rhombohedral Ni3Cr (R-3m, no. 166) by BLYP (remark: doubtful; another spin order may be lower) => net magnetic moment 0.78 μB/formula unit
orthorhombic K2O2 (Cmce, no. 64) by DFT (r2SCAN) => net magnetic moment 0.00 μB/formula unit
monoclinic Sn15Zn8SiO40 (Cm, no. 8) by r²SCANh => net magnetic moment 0.00 μB/formula unit
hexagonal Zn3NiY3Si2 (P-62m, no. 189) by DFT (r2SCAN) => net magnetic moment 0.00 μB/formula unit
Pd2CuSn (P4/mmm) by DFT (r2SCAN) => net magnetic moment 0.00 μB/formula unit
tetragonal ZrRb2I6 (P4/mnc, no. 128) by r²SCAN+rVV10 => net magnetic moment 0.00 μB/formula unit
tetragonal Pt4SrGe4 (I4/m, no. 87) by DFT (r2SCAN) => net magnetic moment 0.00 μB/formula unit
cubic In5CuSe4S4 (F-43m, no. 216) by r²SCAN+rVV10 => net magnetic moment 0.00 μB/formula unit
orthorhombic W2SrO6 (Pnma, no. 62) by DFT (r2SCAN) => net magnetic moment 0.00 μB/formula unit
K2HfAs2O6 (R-3m) by r²SCANh => net magnetic moment 0.00 μB/formula unit
orthorhombic V2InO5 (Cmcm, no. 63) by r²SCAN+U => net magnetic moment 3.00 μB/formula unit
triclinic Cr8BeMg3F48 (P-1, no. 2) by r²SCAN+U+rVV10 (remark: the magnetic order is undecided) => net magnetic moment 8.00 μB/formula unit
Ni5V2O12 (P-1) by r²SCAN+rVV10 => net magnetic moment 0.00 μB/formula unit
orthorhombic In3Fe13 (Amm2, no. 38) by DFT-PBEsol (remark: another spin order may be lower) => net magnetic moment 30.49 μB/formula unit
Ni2SiO4 (Pnma) by hybrid DFT (HSE06) => net magnetic moment 0.00 μB/formula unit
triclinic Tl3GeTe3 (P-1, no. 2) by r²SCAN+rVV10 => net magnetic moment 0.00 μB/formula unit
KLiWO4 (P63) by DFT (r2SCAN) => net magnetic moment 0.00 μB/formula unit
tetragonal NdOI (P4/nmm, no. 129) by mBEEF (remark: other calculations of this phase find no net moment) => net magnetic moment 3.0 μB/formula unit
orthorhombic TiNaRbGeO5 (Cmme, no. 67) by DFT (r2SCAN) => net magnetic moment 0.00 μB/formula unit
hexagonal W3BC2 (P-6m2, no. 187) by DFT (r2SCAN) => net magnetic moment 0.00 μB/formula unit
hexagonal CoLiKF4 (P63, no. 173) by PBE+U (remark: another spin order may be lower) => net magnetic moment 3.00 μB/formula unit
BaCdOTe (P63mc) by HSE06+D3 => net magnetic moment 0.00 μB/formula unit
Zr2Al3C4 (P63/mmc) by r²SCAN+rVV10 => net magnetic moment 0.00 μB/formula unit
cubic V7Te (Fd-3m, no. 227) by DFT (r2SCAN) (remark: the magnetic order is undecided) => net magnetic moment 0.76 μB/formula unit
trigonal OsNiRaO6 (P312, no. 149) by r²SCAN+U => net magnetic moment 0.00 μB/formula unit
monoclinic LiGeO2F (Pm, no. 6) by r²SCAN+rVV10 => net magnetic moment 0.00 μB/formula unit
tetragonal In2Mg (I4/mmm, no. 139) by r²SCAN+rVV10 => net magnetic moment 0.00 μB/formula unit
monoclinic MoInAs22Te12Se24 (Pm, no. 6) by r²SCAN+rVV10 => net magnetic moment 0.00 μB/formula unit
Mn2FeCuN (P4/mmm) by DFT (r2SCAN) => net magnetic moment 9.64 μB/formula unit
orthorhombic CuRbO2 (Cmcm, no. 63) by DFT (r2SCAN) => net magnetic moment 0.00 μB/formula unit
tetragonal NiCrV2 (P4/mmm, no. 123) by DFT (r2SCAN) => net magnetic moment 1.63 μB/formula unit
tetragonal Be3MgS4 (I-42m, no. 121) by hybrid DFT (HSE06) => net magnetic moment 0.00 μB/formula unit